Crystal & Space group & System & Method & Result \\
\hline
Hf2Pt2Cu2InAl & P-4m2 & - & r2SCAN & real relative permittivity (n² − k²) at 633 nm -2.9; imaginary permittivity ε″ at 633 nm 16 \\
PaPdP2 & #139 & - & r2SCAN & CIE 1976 lightness 77; CIE a* 3; color parameter b* 1; C* 3 \\
β-Sn & I41/amd & - & r2SCAN & real relative permittivity (n² − k²) at 633 nm -36; imaginary permittivity ε″ at 633 nm 29 \\
norsethite BaMg(CO3)2 & #167 & positive charge carriers (holes) & HSE06 with spin–orbit coupling & max. power factor/τ (T = 300 K) 7.3 ×10¹⁰ W/(m K² s); max. power factor/τ (T = 600 K) 18 ×10¹⁰ W/(m K² s); max. power factor/τ (T = 900 K) 27 ×10¹⁰ W/(m K² s) \\
Ge2SeS & #26 & - & r2SCAN & n (E ∥ a) 3.508; refractive index for light polarized along the b axis 3.385; refractive index for light polarized along the c axis 3.421 \\
Ta2GaC & R3m & - & r2SCAN & calculated band gap Eg 0.00 eV \\
rock-salt MgSe & Fm-3m & Al on Mg's site & HSE06 & ε(0/+1) − Ev 2.42 eV; Ec − ε(0/+1) 0.23 eV; ε(−1/0) − Ev 2.58 eV; Ec − ε(−1/0) 0.08 eV \\
WPd12 & #204 & neutral antisite tungsten on the palladium sublattice, 26-atom cell & HSE06 & average DOS within approximately ±0.4 eV of the Fermi level 0.545 states/eV per atom \\
orthorhombic FeSe2(101) on orthorhombic BaZnOS(010) & - & - & r2SCAN+rVV10 & work per unit area to separate the interface into two free surfaces 0.40 J m-2; shortest nearest-neighbor distance across the interface 2.61 Å; interface dipole Δ 0.32 eV \\
Zr4In2N & I41/amd & - & r2SCAN & ħω_p (intraband, unscreened) 1.91 eV; lowest principal unscreened plasma frequency 1.81 eV; lowest volume plasmon energy Ep 14.92 eV; solar absorptivity of the opaque material 45 %; luminous transmittance of a 10 nm thick film 20 %; energy width ΔE of the hyperbolic window 0.00 eV \\
Sc5Ge4 & #62 & - & PBEsol & electron-phonon interaction constant λel-ph 0.41; relative contribution of the three lowest phonon branches to λ 21 %; superconducting critical temperature Tc 0.27 K; superconducting Tc from anisotropic theory 0.33 K; Tc^McMillan 0.34 K; critical temperature Tc estimated with the Allen–Dynes equation 0.35 K \\
KIBr & #12 & - & r2SCAN+rVV10 & enthalpy of formation -1.30 eV/atom \\